Calculated properties

Q: What does r2SCAN+rVV10 give for RbHg2AsBr2 (space group P-4m2)?
A: The unit cell volume (Z = 1) is 198.3 Å³ and the volume per atom is 33.05 Å³.

Q: What does PET-MAD-S 1.6 (machine-learned potential) give for orthorhombic RaAu2Cl6 (space group Immm, orthorhombic)?
A: The unit cell volume (18 atoms) is 505.1 Å³.

Q: What does vdW-DF-cx give for α-magnesium chloride?
A: The unit cell volume (hexagonal axes, 9 atoms) is 205.3 Å³.

Task: estimate the r2SCAN+U result for K3NiNp2O9 (space group P3m1).
Answer: unit cell volume 211.1 Å³, number of formula units Z 1 and volume per atom 14.07 Å³

Q: What does r2SCAN give for orthorhombic Fe3Co2Pt3 (space group Immm, orthorhombic)?
A: The unit cell volume (Z = 2) is 210.1 Å³.

Q: What does MACE-MPA-0 (machine-learned potential) give for orthorhombic In2TeP (space group Imma, orthorhombic)?
A: The unit cell volume is 469.4 Å³ and the number of formula units Z is 4.

Task: estimate the r2SCAN result for cubic HfMn3Co4 (space group Im-3m, cubic).
Answer: unit cell volume 202.1 Å³ and number of atoms in the cell 16

Task: estimate the r2SCAN+rVV10 result for trigonal TiRuBr6 (space group P-31m, trigonal).
Answer: unit cell volume (8 atoms) 217.2 Å³

Task: estimate the PET-OMat-S (machine-learned potential) result for monoclinic In2Ga3AlN6 (space group Pm, monoclinic).
Answer: unit cell volume 155.5 Å³, number of atoms in the cell 12 and volume per atom 12.96 Å³

Task: estimate the PBE result for monoclinic PdPt3Ge2Si2 (space group Pm, monoclinic).
Answer: unit cell volume 128.6 Å³ and number of formula units Z 1

Q: What does r2SCAN+U give for trigonal LiSrVF6 (space group P-31c, trigonal)?
A: The unit cell volume (Z = 2) is 244.8 Å³ and the volume per atom is 13.60 Å³.

Task: estimate the r2SCAN result for KLi5Nb6O12 (space group P-3m1).
Answer: unit cell volume 240.5 Å³ and number of atoms in the cell 24

Q: What does rev-vdW-DF2 give for trigonal GeSc4Te7 (space group P-3m1, trigonal)?
A: The unit cell volume (Z = 1) is 350.0 Å³.

Task: estimate the r2SCAN result for rhombohedral LiNaPb2Cl6 (space group R3, rhombohedral).
Answer: unit cell volume (hexagonal axes) 793.0 Å³ and number of formula units Z 3

Q: What does r2SCAN+U give for Na2VF5 (space group C2/c)?
A: The unit cell volume (32 atoms) is 423.0 Å³.

Q: What does r2SCAN give for orthorhombic CaYAg4 (space group Cmmm, orthorhombic)?
A: The unit cell volume (12 atoms) is 257.3 Å³.

Q: What does r2SCAN give for ZnHfRuO6 (space group P321)?
A: The unit cell volume (27 atoms) is 305.9 Å³.

Task: estimate the r2SCAN+rVV10 result for triclinic Li4HgCdSn2S8 (space group P1, triclinic).
Answer: unit cell volume 361.4 Å³ and number of formula units Z 1

Task: estimate the r2SCAN result for monoclinic ScInAlBP4 (space group Cm, monoclinic).
Answer: unit cell volume (16 atoms) 301.6 Å³ and volume per atom 18.85 Å³

Task: estimate the r2SCAN+rVV10 result for orthorhombic Sc2TaCo2 (space group Cmmm, orthorhombic).
Answer: unit cell volume 169.0 Å³, number of atoms in the cell 10 and volume per atom 16.90 Å³

Q: What does PET-OMat-S (machine-learned potential) give for orthorhombic HfVAsP (space group Imm2, orthorhombic)?
A: The unit cell volume is 133.7 Å³, the number of atoms in the cell is 8 and the volume per atom is 16.72 Å³.

Task: estimate the rVV10 result for stibnite (antimony trisulfide).
Answer: unit cell volume 509.6 Å³ and number of atoms in the cell 20

Task: estimate the r2SCAN+U result for monoclinic TiGeMoO6 (space group Pc, monoclinic).
Answer: unit cell volume 187.9 Å³ and number of atoms in the cell 18

Q: What does CHGNet 0.3.0 (machine-learned potential) give for antiperovskite Fe3NiN?
A: The unit cell volume is 52.76 Å³ and the number of formula units Z is 1.